First-principles data

According to GGA-PBEsol, Li2YLuSeS3 (space group #6) has a bulk modulus K of 51 GPa.
According to PBEsol, Reuss's bound at 300 K, on the crystal relaxed again in that, LaB6 (space group Pm-3m) has a bulk modulus K of 173 GPa. Experimentally, LaB6 (Pm-3m) has a bulk modulus of 163.2 GPa (single crystal, 300 K, derived from measured elastic constants, sound velocity).